{"compound": "Cu₆GaAl", "space_group": "P-6m2", "method": "r²SCAN", "energy above hull [meV/atom]": 4, "cohesive energy [eV/atom]": 3.87, "states at Fermi level [per eV per atom]": 0.31, "unenhanced Sommerfeld coefficient [mJ/(mol K²)]": 5.76, "density [g/cm³]": 8.20}
{"compound": "ZrV2Ru5B2", "space_group": "P4/mbm", "method": "r²SCAN", "energy above hull [meV/atom]": 228, "cohesive energy [eV/atom]": 6.23, "states at Fermi level [per eV per atom]": 0.25, "unenhanced Sommerfeld coefficient [mJ/(mol K²)]": 5.9, "density [g/cm³]": 9.24}
{"compound": "Zr2FeAs", "space_group": "P21/m", "method": "r²SCAN", "energy above hull [meV/atom]": 140, "cohesive energy [eV/atom]": 5.41, "states at Fermi level [per eV per atom]": 0.52, "unenhanced Sommerfeld coefficient [mJ/(mol K²)]": 4.88, "density [g/cm³]": 7.16}
{"compound": "RhIrZnSn", "space_group": "F-43m", "method": "r²SCAN", "energy above hull [meV/atom]": 46, "cohesive energy [eV/atom]": 4.67, "states at Fermi level [per eV per atom]": 0.52, "unenhanced Sommerfeld coefficient [mJ/(mol K²)]": 4.88, "density [g/cm³]": 13.17, "formation energy with spin-orbit coupling [eV/atom]": -0.334}
{"compound": "Pt5GeSi", "space_group": "P4/mmm", "method": "r²SCAN", "energy above hull [meV/atom]": 65, "cohesive energy [eV/atom]": 5.74, "states at Fermi level [per eV per atom]": 0.12, "unenhanced Sommerfeld coefficient [mJ/(mol K²)]": 1.96, "density [g/cm³]": 16.67, "formation energy with spin-orbit coupling [eV/atom]": -0.418}
{"compound": "Sr₂Au", "space_group": "Pnma", "method": "r²SCAN", "energy above hull [meV/atom]": 38, "cohesive energy [eV/atom]": 2.89, "states at Fermi level [per eV per atom]": 0.80, "unenhanced Sommerfeld coefficient [mJ/(mol K²)]": 5.67, "density [g/cm³]": 5.91, "formation energy with spin-orbit coupling [eV/atom]": -0.561}
{"compound": "Sr₅Ge₂Bi₂", "space_group": "Cmce", "method": "r²SCAN+rVV10", "energy above hull [meV/atom]": 75, "cohesive energy [eV/atom]": 3.42, "states at Fermi level [per eV per atom]": 0.15, "unenhanced Sommerfeld coefficient [mJ/(mol K²)]": 3.24, "density [g/cm³]": 5.33, "formation energy with spin-orbit coupling [eV/atom]": -0.872}
{"compound": "Ti₂MoFe₅B₂", "space_group": "P4/mbm", "method": "r²SCAN", "energy above hull [meV/atom]": 192, "cohesive energy [eV/atom]": 5.29, "states at Fermi level [per eV per atom]": 0.09, "unenhanced Sommerfeld coefficient [mJ/(mol K²)]": 2.1, "density [g/cm³]": 7.66}
{"compound": "CaPdCuSi₂", "space_group": "I-4m2", "method": "r²SCAN", "energy above hull [meV/atom]": 11, "cohesive energy [eV/atom]": 4.50, "states at Fermi level [per eV per atom]": 0.42, "unenhanced Sommerfeld coefficient [mJ/(mol K²)]": 4.90, "density [g/cm³]": 5.27}
{"compound": "Fe3Co4", "space_group": "R3m", "method": "r²SCAN", "energy above hull [meV/atom]": 74, "cohesive energy [eV/atom]": 4.82, "states at Fermi level [per eV per atom]": 0.73, "unenhanced Sommerfeld coefficient [mJ/(mol K²)]": 12.04, "density [g/cm³]": 8.45}
{"compound": "Ir4AlB3", "space_group": "Pmmm", "method": "r²SCAN", "energy above hull [meV/atom]": 68, "cohesive energy [eV/atom]": 6.72, "states at Fermi level [per eV per atom]": 0.20, "unenhanced Sommerfeld coefficient [mJ/(mol K²)]": 3.76, "density [g/cm³]": 15.02, "formation energy with spin-orbit coupling [eV/atom]": -0.363}
{"compound": "Sr3Al2TiO9", "space_group": "P-3m1", "method": "r²SCAN", "energy above hull [meV/atom]": 59, "cohesive energy [eV/atom]": 5.92, "states at Fermi level [per eV per atom]": 0.38, "unenhanced Sommerfeld coefficient [mJ/(mol K²)]": 13.3, "density [g/cm³]": 4.99}
{"compound": "Y₄RhAl", "space_group": "F-43m", "method": "r²SCAN", "energy above hull [meV/atom]": 0.0, "cohesive energy [eV/atom]": 4.78, "states at Fermi level [per eV per atom]": 0.61, "unenhanced Sommerfeld coefficient [mJ/(mol K²)]": 8.64, "density [g/cm³]": 5.22}
{"compound": "PdCuAl₂", "space_group": "P4/mmm", "method": "r²SCAN", "energy above hull [meV/atom]": 17, "cohesive energy [eV/atom]": 4.37, "states at Fermi level [per eV per atom]": 0.20, "unenhanced Sommerfeld coefficient [mJ/(mol K²)]": 1.84, "density [g/cm³]": 6.86}
{"compound": "SrAl₂Sn₂", "space_group": "I4/mmm", "method": "r²SCAN", "energy above hull [meV/atom]": 93, "cohesive energy [eV/atom]": 3.37, "states at Fermi level [per eV per atom]": 0.33, "unenhanced Sommerfeld coefficient [mJ/(mol K²)]": 3.85, "density [g/cm³]": 4.76, "formation energy with spin-orbit coupling [eV/atom]": -0.270}
{"compound": "Nb₂CrRu", "space_group": "Fm-3m", "method": "r²SCAN", "energy above hull [meV/atom]": 71, "cohesive energy [eV/atom]": 5.80, "states at Fermi level [per eV per atom]": 0.38, "unenhanced Sommerfeld coefficient [mJ/(mol K²)]": 3.56, "density [g/cm³]": 9.23}
{"compound": "IrPt3Sb8", "space_group": "R-3", "method": "r²SCAN", "energy above hull [meV/atom]": 20, "cohesive energy [eV/atom]": 4.20, "states at Fermi level [per eV per atom]": 0.30, "unenhanced Sommerfeld coefficient [mJ/(mol K²)]": 8.4, "density [g/cm³]": 10.65, "formation energy with spin-orbit coupling [eV/atom]": -0.472}
{"compound": "Sr₃Pd₂Al", "space_group": "P2₁/c", "method": "r²SCAN", "energy above hull [meV/atom]": 70, "cohesive energy [eV/atom]": 3.37, "states at Fermi level [per eV per atom]": 0.61, "unenhanced Sommerfeld coefficient [mJ/(mol K²)]": 8.64, "density [g/cm³]": 4.84}
{"compound": "K2Zn3ScF12", "space_group": "R-3m", "method": "r²SCAN", "energy above hull [meV/atom]": 45, "cohesive energy [eV/atom]": 4.08, "states at Fermi level [per eV per atom]": 0.21, "unenhanced Sommerfeld coefficient [mJ/(mol K²)]": 9.2, "density [g/cm³]": 3.27}
{"compound": "D03 Fe₃Ni", "method": "r²SCAN", "energy above hull [meV/atom]": 27, "cohesive energy [eV/atom]": 4.70, "states at Fermi level [per eV per atom]": 0.69, "unenhanced Sommerfeld coefficient [mJ/(mol K²)]": 6.56, "density [g/cm³]": 8.10}
{"compound": "LaMg3Rh", "space_group": "P21/m", "method": "r²SCAN", "energy above hull [meV/atom]": 24, "cohesive energy [eV/atom]": 3.27, "states at Fermi level [per eV per atom]": 0.45, "unenhanced Sommerfeld coefficient [mJ/(mol K²)]": 5.35, "density [g/cm³]": 4.48}
{"compound": "LaCuAl₃", "space_group": "I4mm", "method": "r²SCAN", "energy above hull [meV/atom]": 0.0, "cohesive energy [eV/atom]": 4.23, "states at Fermi level [per eV per atom]": 0.27, "unenhanced Sommerfeld coefficient [mJ/(mol K²)]": 3.20, "density [g/cm³]": 4.80}
{"compound": "Au₅Sb₃", "space_group": "P4/mmm", "method": "r²SCAN", "energy above hull [meV/atom]": 87, "cohesive energy [eV/atom]": 3.04, "states at Fermi level [per eV per atom]": 0.35, "unenhanced Sommerfeld coefficient [mJ/(mol K²)]": 6.64, "density [g/cm³]": 12.67, "formation energy with spin-orbit coupling [eV/atom]": 0.062}
{"compound": "Eu4AsS3", "space_group": "I4/mmm", "method": "r²SCAN+rVV10", "energy above hull [meV/atom]": 0.0, "cohesive energy [eV/atom]": 4.98, "states at Fermi level [per eV per atom]": 1.12, "unenhanced Sommerfeld coefficient [mJ/(mol K²)]": 21.12, "density [g/cm³]": 6.33}
{"compound": "Cu₄Se₅S", "space_group": "Pmmn", "method": "r²SCAN", "energy above hull [meV/atom]": 71, "cohesive energy [eV/atom]": 3.23, "states at Fermi level [per eV per atom]": 0.64, "unenhanced Sommerfeld coefficient [mJ/(mol K²)]": 15.2, "density [g/cm³]": 5.86}
{"compound": "ZnCo₄Se₈", "space_group": "F-43m", "method": "r²SCAN", "energy above hull [meV/atom]": 49, "cohesive energy [eV/atom]": 3.49, "states at Fermi level [per eV per atom]": 0.69, "unenhanced Sommerfeld coefficient [mJ/(mol K²)]": 21.2, "density [g/cm³]": 6.22}
{"compound": "Mn₃FeN", "space_group": "Cmmm", "method": "r²SCAN", "energy above hull [meV/atom]": 83, "cohesive energy [eV/atom]": 4.05, "states at Fermi level [per eV per atom]": 0.50, "unenhanced Sommerfeld coefficient [mJ/(mol K²)]": 5.85, "density [g/cm³]": 6.45}
{"compound": "Hf3RuCu2", "space_group": "P4/mmm", "method": "r²SCAN", "energy above hull [meV/atom]": 62, "cohesive energy [eV/atom]": 5.87, "states at Fermi level [per eV per atom]": 0.60, "unenhanced Sommerfeld coefficient [mJ/(mol K²)]": 8.52, "density [g/cm³]": 12.59, "formation energy with spin-orbit coupling [eV/atom]": -0.350}
{"compound": "SrCa₅Ag₆", "space_group": "P2/m", "method": "r²SCAN", "energy above hull [meV/atom]": 41, "cohesive energy [eV/atom]": 2.72, "states at Fermi level [per eV per atom]": 0.81, "unenhanced Sommerfeld coefficient [mJ/(mol K²)]": 22.9, "density [g/cm³]": 5.02}
{"compound": "Cs₂KTl₂Br₇", "space_group": "I4/mmm", "method": "r²SCAN+rVV10", "energy above hull [meV/atom]": 76, "cohesive energy [eV/atom]": 2.80, "states at Fermi level [per eV per atom]": 0.19, "unenhanced Sommerfeld coefficient [mJ/(mol K²)]": 5.3, "density [g/cm³]": 4.49, "formation energy with spin-orbit coupling [eV/atom]": -1.321}
{"compound": "Ca₅Al₂Bi", "space_group": "I4/mcm", "method": "r²SCAN", "energy above hull [meV/atom]": 26, "cohesive energy [eV/atom]": 2.96, "states at Fermi level [per eV per atom]": 0.53, "unenhanced Sommerfeld coefficient [mJ/(mol K²)]": 10.08, "density [g/cm³]": 3.07, "formation energy with spin-orbit coupling [eV/atom]": -0.466}
{"compound": "CaPd₅Au₆", "space_group": "Cmmm", "method": "r²SCAN", "energy above hull [meV/atom]": 27, "cohesive energy [eV/atom]": 3.87, "states at Fermi level [per eV per atom]": 0.35, "unenhanced Sommerfeld coefficient [mJ/(mol K²)]": 9.8, "density [g/cm³]": 14.36, "formation energy with spin-orbit coupling [eV/atom]": -0.284}